Simulation summary

Crystal & Symmetry & Method & Result \\
\hline
C20H20N2O8 & P-1 & r2SCAN+rVV10 & distance between the nearest hydrogen and oxygen atoms 1.05 Å; distance between the nearest carbon and hydrogen atoms 1.08 Å; distance between the nearest hydrogen and nitrogen atoms 1.08 Å; distance between the nearest carbon and oxygen atoms 1.23 Å; distance between nearest carbon atoms 1.34 Å \\
C6H16Cl2N2O3 & P21 & r2SCAN+rVV10 & distance between the nearest hydrogen and oxygen atoms 0.98 Å; distance between the nearest hydrogen and nitrogen atoms 1.04 Å; distance between the nearest carbon and hydrogen atoms 1.09 Å; distance between the nearest hydrogen and chlorine atoms 2.05 Å \\
Hf$_{3}$Ni$_{6}$P$_{5}$ & Pmmn & r2SCAN & distance between the nearest nickel and phosphorus atoms 2.19 Å; distance between the nearest hafnium and phosphorus atoms 2.67 Å \\
O$_{6}$TeTl$_{6}$ & R-3 & r2SCAN & distance between the nearest tellurium and oxygen atoms 1.95 Å; distance between the nearest thallium and oxygen atoms 2.47 Å \\